First-principles data

We ran r²SCAN+rVV10 on Cu2MoSe4 (P-42m, tetragonal) and found that its density of states effective mass for electrons is 1.7 m_e, its effective density of states in the conduction band at 300 K is 5.7e+19 per cm³, its CB1–CB2 separation is 0.36 eV, its m_h is 1.0 m_e, its m_dh* is 2.2 m_e and its effective density of states at the valence band edge at 300 K is 8.1e+19 per cm³.
When FrMgAlF6 (Imma, orthorhombic) is calculated with r2SCAN, the density of states effective mass for electrons is 0.44 m_e, the effective density of states in the conduction band at 300 K is 7.3e+18 per cm³, the CB1–CB2 separation is 2.21 eV, the m_h is 17 m_e, the m_dh* is 22 m_e and the effective density of states at the valence band edge at 300 K is 2.6e+21 per cm³.
We ran r2SCAN on RaZnH4 (Pnma) and found that its density of states effective mass for electrons is 1.8 m_e, its effective density of states in the conduction band at 300 K is 6.3e+19 per cm³, its CB1–CB2 separation is 0.23 eV, its m_h is 1.8 m_e, its m_dh* is 5.3 m_e and its effective density of states at the valence band edge at 300 K is 3.1e+20 per cm³.
We ran r²SCAN+rVV10 on RbSrAsCl6 (P312) and found that its density of states effective mass for electrons is 2.5 m_e, its effective density of states in the conduction band at 300 K is 9.9e+19 per cm³, its CB1–CB2 separation is 0.18 eV, its m_h is 12 m_e, its m_dh* is 9.1 m_e and its effective density of states at the valence band edge at 300 K is 6.9e+20 per cm³.
When PbAcTaO6 (P-31c) is calculated with r2SCAN, the density of states effective mass for electrons is 0.70 m_e, the effective density of states in the conduction band at 300 K is 1.5e+19 per cm³, the CB1–CB2 separation is 0.08 eV, the m_h is 5.4 m_e, the m_dh* is 9.0 m_e and the effective density of states at the valence band edge at 300 K is 6.8e+20 per cm³.
When LiSc5S8 (F-43m) is calculated with r2SCAN, the density of states effective mass for electrons is 1.1 m_e, the effective density of states in the conduction band at 300 K is 3e+19 per cm³, the CB1–CB2 separation is 0.00 eV, the m_h is 1.7 m_e, the m_dh* is 3.6 m_e and the effective density of states at the valence band edge at 300 K is 1.7e+20 per cm³.
When C11H10N2O3 (P21/m, monoclinic) is calculated with r²SCAN+rVV10, the density of states effective mass for electrons is 7.2 m_e, the effective density of states in the conduction band at 300 K is 4.9e+20 per cm³, the CB1–CB2 separation is 0.00 eV, the m_h is 36 m_e, the m_dh* is 15 m_e and the effective density of states at the valence band edge at 300 K is 1.5e+21 per cm³.
We ran r²SCAN+rVV10 on ordered KNa0.5Li0.5Se (Ibam, orthorhombic) and found that its density of states effective mass for electrons is 0.28 m_e, its effective density of states in the conduction band at 300 K is 3.8e+18 per cm³, its CB1–CB2 separation is 1.27 eV, its m_h is 1.9 m_e, its m_dh* is 4.8 m_e and its effective density of states at the valence band edge at 300 K is 2.6e+20 per cm³.